Simulation summary

[r2SCAN+rVV10] Sr2HgS3 in I4/mmm: magnetic moment per atom = 0.00 μB/atom
[DFT-r2SCAN] RbLaPdO3 in C2/m, no. 12: Pd 4d orbital occupancy per atom = 8.5, centroid of the occupied Pd 4d PDOS (E_VBM = 0) = -2.54 eV, O 2p orbital occupancy per atom = 4.9, centroid of the occupied O 2p PDOS (E_VBM = 0) = -2.77 eV
[DFT-PBEsol] Hf2V3Rh in R-3m, no. 166: lowest ω_opt(Γ) (< 0 if imaginary) = 135.1 cm^-1, phonon-limited in-plane resistivity ρ_ab at room temperature = 33.44 uOhm cm, ρ_ph(300 K) along c = 25.71 uOhm cm, λ_e-ph = 0.240, electron mean free path λ (300 K) = 6.727 nm
[DFT-r2SCAN] Na4ScIn3S8 in R-3m, no. 166: minimum scandium–sulfur bond distance d_min = 2.62 angstrom, minimum indium–sulfur bond distance d_min = 2.63 angstrom, minimum sodium–sulfur bond distance d_min = 2.87 angstrom
[DFT-r2SCAN] ordered Cr2In0.5Ga0.5N in P-6m2, no. 187 (remark: metallic, and in good metals electrons carry most of the heat): B/G = 1.40, v_l = 6.21 km s⁻¹, transverse wave speed c_T = 3.76 km s⁻¹, average sound velocity = 4.15 km s⁻¹, Debye characteristic temperature = 533 K, κ_ph,min = 1.4 W/(m·K)
[DFT-HSE06] CaLa2O4 in Pnma, no. 62, (101) facet, LaO-terminated, with Ca beneath, from the bulk band edges: surface electron affinity (EA) = 0.76 eV
[r2SCAN+rVV10] amorphous Si33Ge17S50 (remark: a learned potential made the glass): ε_∞ = 5.93, static dielectric constant κ = 8.07
[DFT-r2SCAN] NbCoNiB2 in I-4m2: imaginary part of the interband dielectric function at 3 eV = 12, imaginary part of the interband dielectric function at 5 eV = 11
[r2SCAN+U] Mn6OF11 in Cm, no. 8: CBM effective mass = 2.50 m₀
[r2SCAN+U] K2Np(PO4)2 in P-3, no. 147: magnetic moment on the neptunium atom = 2.64 μB
[GW (G0W0 from r2SCAN)] InAl2As3 in Cc, no. 9: calculated direct band gap = 2.25 eV, VBM quasiparticle weight Z = 0.78, quasi-particle pole strength at the conduction band bottom = 0.79, calculated E_g (with SOC) = 2.15 eV, calculated direct band gap with SOC = 2.15 eV
[DFT-r2SCAN] Ta3Mo8N18 in Amm2, no. 38, (010) facet: surface energy γ = 2.32 J/m2